Computed values

cubic Y2O3 in Ia-3 was studied in hybrid DFT (HSE06), where its unit cell volume (80 atoms) equals 1187 Å³.
Within r2SCAN+U, KFeBr4 (potassium iron bromide) in I-4 is found to have a unit cell volume of 426.4 Å³, a number of formula units Z of 2 and a volume per atom of 35.53 Å³.
Within HSEsol, K$_8$Ag$_8$Bi$_7$ScCl$_{40}$ in P$\bar{1}$, no. 2 is found to have a unit cell volume of 1960 Å³ and a number of formula units Z of 1.
Mn2TlAsTe in I4mm was studied in r2SCAN+rVV10, where its unit cell volume equals 254.2 Å³ and its number of formula units Z equals 2.
Within r2SCAN+rVV10, Li$_2$ZnSnS$_4$ in I$\bar{4}$, no. 82 is found to have a unit cell volume of 336.2 Å³, a number of formula units Z of 2 and a volume per atom of 21.01 Å³.
Within DFT-PBE, In$_2$AlSb$_3$ in P3m1, no. 156 is found to have a unit cell volume (6 atoms) of 206.1 Å³.
DyCuSi in P6$_3$/mmc, no. 194 was studied in DFT (r2SCAN), where its unit cell volume (Z = 2) equals 110.3 Å³.
Within DFT (r2SCAN), cadmium metavanadate (CdV$_2$O$_6$) in Pnma, no. 62 is found to have a unit cell volume of 407.5 Å³ and a number of formula units Z of 4.